First-principles data

## BaTe2(101) [I4/mcm]/HfSe3(101) [P21/m] interface
r2SCAN+rVV10 results
ideal work of separation: 0.57 J m-2
minimum distance across the interface d_min: 3.08 Å
interface dipole: -0.77 eV

## MgGeN2(010) [Pna21]/MoSe2(0001) [P63/mmc] interface
r2SCAN+rVV10 results
ideal work of separation: 0.359 J m-2
minimum distance across the interface d_min: 3.19 Å
interface dipole: -0.0695 eV

## AlInN2(010) [Pmc21] [wurtzite (10-10)]/WS2(0001) [P63/mmc] interface
r2SCAN+rVV10 results
ideal work of separation: 0.65 J m-2
minimum distance across the interface d_min: 2.79 Å
interface dipole: 0.37 eV

## YCrO3(001) [Pnma]/Sb2S3(100) [Pnma] interface
r2SCAN+rVV10 results
ideal work of separation: 0.780 J m-2
minimum distance across the interface d_min: 2.18 Å
interface dipole: -0.272 eV

## SnO(001) [P4/nmm]/HfZrO4(001) [P-1] [baddeleyite (001)] interface
r2SCAN+rVV10 results
ideal work of separation: 0.83 J m-2
minimum distance across the interface d_min: 2.94 Å
interface dipole: -0.78 eV

## P-4m2 CdZnTe2(100) [zincblende (110)] on Fm-3m RbBr(100)
r2SCAN+rVV10 results
ideal work of separation: 0.18 J m-2
minimum distance across the interface d_min: 2.77 Å
interface dipole: 0.87 eV

## MnIr(110) [P4/mmm]/Cu(110) [Fm-3m] interface
r2SCAN+rVV10 results
ideal work of separation: 3.62 J m-2
minimum distance across the interface d_min: 2.39 Å
ΔΦ (MnIr relative to Cu): 0.34 eV

## Ga(010) on KBr(001) (rock salt structure)
r2SCAN+rVV10 results
remark: this method failed a lab check: a work of adhesion's change between two substrates
ideal work of separation: 0.20 J m-2
W_ad (capped at 2γ_metal): 0.20 J m-2
contact angle θ: 148 °

## I-42d CdSnP2(110) on I-42d CuAlTe2(110), fit 3
r2SCAN+rVV10 results
work of separation W_sep: 0.72 J m-2
closest atomic contact across the interface: 2.26 Å
interface dipole: 0.13 eV

## Ni(111) on ZrO2(210) (polar orthorhombic hafnia structure)
r2SCAN+rVV10 results
remark: this method failed a lab check: a work of adhesion's change between two substrates
ideal work of separation: 1.41 J m-2
W_ad (capped at 2γ_metal): 1.41 J m-2
contact angle θ: 115 °
experimental value: Ni on ZrO2: work of adhesion 0.9 J/m² (liquid metal)

## MgF2(110) [P42/mnm]/ScVO4(100) [I41/amd] interface
r2SCAN+rVV10 results
ideal work of separation: 0.92 J m-2
minimum distance across the interface d_min: 2.01 Å
interface dipole: 0.06 eV

## XeF2(101) [I4/mmm]/Te(10-10) [P3121] interface
r2SCAN+rVV10 results
ideal work of separation: 0.22 J m-2
minimum distance across the interface d_min: 3.02 Å
interface dipole: 0.33 eV

## Ag(111)/MoN-terminated MoN(11−20)
r2SCAN+rVV10 results
ideal work of separation: 2.12 J m-2
W_ad (capped at 2γ_metal): 2.12 J m-2
contact angle θ: 44.7 °
interfacial distance: 2.39 Å

## YZn(100) [Pm-3m]/SrRuO3(101) [Pnma] interface
r2SCAN+rVV10 results
ideal work of separation: 5.53 J m-2
minimum distance across the interface d_min: 2.25 Å
ΔΦ (YZn relative to SrRuO3): -1.60 eV

## Fm-3m MgO(100) on I-42d MgSiAs2(001)
r2SCAN+rVV10 results
ideal work of separation: 0.296 J m-2
minimum distance across the interface d_min: 2.79 Å
interface dipole: -0.925 eV

## TiIr3(110) [Pm-3m]/LaFeO3(100) [Pnma] interface
r2SCAN+rVV10 results
remark: this method failed a lab check: work of separation
ideal work of separation: 2.50 J m-2

## Ru5Si3(110) [Pbam]/InSb(110) [F-43m] interface
r2SCAN+rVV10 results
remark: this method failed a lab check: work of separation
ideal work of separation: 2.39 J m-2

## YRh2(111) [Fd-3m]/Nb2Se(100) [C2/m] interface
r2SCAN+rVV10 results
ideal work of separation: 2.36 J m-2
minimum distance across the interface d_min: 2.39 Å
ΔΦ (YRh2 relative to Nb2Se): -0.64 eV

## Cu(100) [Fm-3m]/Cu3VSe4(100) [P-43m] interface
r2SCAN+rVV10 results
remark: this method failed a lab check: work of separation
ideal work of separation: 1.09 J m-2

## LaB6(111) [Pm-3m]/Cu3Al(100) [Pmmn] interface
r2SCAN+rVV10 results
ideal work of separation: 1.89 J m-2
minimum distance across the interface d_min: 2.07 Å
ΔΦ (LaB6 relative to Cu3Al): -1.11 eV

## CdBr2(0001) [P63mc] [4H polytype]/Bi2GeTe4(0001) [R-3m] interface
r2SCAN+rVV10 results
ideal work of separation: 0.200 J m-2
minimum distance across the interface d_min: 3.67 Å
interface dipole: -0.0352 eV

## MgO(100) [Fm-3m]/MgRh2O4(110) [Fd-3m] interface, lattice match 2
r2SCAN+rVV10 results
ideal work of separation: 1.33 J m-2
minimum distance across the interface d_min: 2.08 Å
interface dipole: -0.611 eV

## PdHg(111) [P4/mmm]/CdSe(110) [F-43m] interface
r2SCAN+rVV10 results
remark: this method failed a lab check: work of separation
ideal work of separation: 1.16 J m-2

## R-3m RbHoS2(10-14) on P-3m1 MgCl2(0001)
r2SCAN+rVV10 results
ideal work of separation: 0.20 J m-2
minimum distance across the interface d_min: 3.39 Å
interface dipole: 0.12 eV

## Cu(111)/ScN(001)
r2SCAN+rVV10 results
remark: this method failed its lab check
ideal work of separation: 1.59 J m-2
W_ad (capped at 2γ_metal): 1.59 J m-2
contact angle θ: 98 °

## I4/mmm MoSi2(110) on P63/mmc YSF(0001)
r2SCAN+rVV10 results
remark: this method failed a lab check: work of separation
ideal work of separation: 0.651 J m-2

## YPd3(111) [Pm-3m]/As(0001) [R-3m] interface
r2SCAN+rVV10 results
ideal work of separation: 1.68 J m-2
minimum distance across the interface d_min: 2.43 Å
ΔΦ (YPd3 relative to As): -0.277 eV

## Cr(110) on TiN(001) (rock salt structure)
r2SCAN+rVV10 results
ideal work of separation: 2.43 J m-2
W_ad (capped at 2γ_metal): 2.43 J m-2
contact angle θ: 103 °
interfacial distance: 2.22 Å

## Si2N2O(110) [Cmc21]/MgSb2O6(101) [P42/mnm] interface
r2SCAN+rVV10 results
ideal work of separation: 2.31 J m-2
minimum distance across the interface d_min: 1.60 Å
interface dipole: 0.486 eV

## GeTe(111) [Fm-3m]/Li3P(10-10) [P63/mmc] interface, lattice match 2
r2SCAN+rVV10 results
ideal work of separation: 0.758 J m-2
minimum distance across the interface d_min: 2.45 Å
interface dipole: 2.20 eV

## Fm-3m Rh(110) on F-43m AlAs(110), fit 2
r2SCAN+rVV10 results
remark: this method failed a lab check: work of separation
ideal work of separation: 3.24 J m-2

## La2TiO5(001) [Pnma]/CaF2(110) [Fm-3m] interface
r2SCAN+rVV10 results
ideal work of separation: 1.62 J m-2
minimum distance across the interface d_min: 2.07 Å
interface dipole: -0.05 eV